Within r2SCAN+rVV10, a hole trapped by its own lattice distortion in monoclinic AlICl6 in P21, No. 4 is found to have a trapping energy of 0.22 eV, an energy level above the valence band maximum of 0.73 eV and an energy cost of the lattice distortion of 0.51 eV.